Simulation summary

With PBEsol, quasi-harmonic to first order, at constant pressure, with the electrons' part, if any, we obtain for MnSn2 (I4/mcm) (remark: relaxed again to a volume 10% smaller than its try's) a Cp at 300 K (PBEsol) of 75.6 J/(mol K). With PBEsol, quasi-harmonic to first order, at constant pressure, with the electrons' part, if any, we obtain for zinc-blende GaAs (F-43m) a Cp at 300 K (PBEsol) of 46.8 J/(mol K). When it is measured, the heat capacity is 50.6 J/(mol K) (zincblende, 300 K). With PBEsol, quasi-harmonic to first order, at constant pressure, with the electrons' part, if any, we obtain for Fe5Pd7 (C2/m) a Cp at 300 K (PBEsol) of 296 J/(mol K). Calculations on B2CoFe (Pmc2_1) with PBEsol, quasi-harmonic to first order, at constant pressure, with the electrons' part, if any yield a Cp at 300 K (PBEsol) of 74.4 J/(mol K).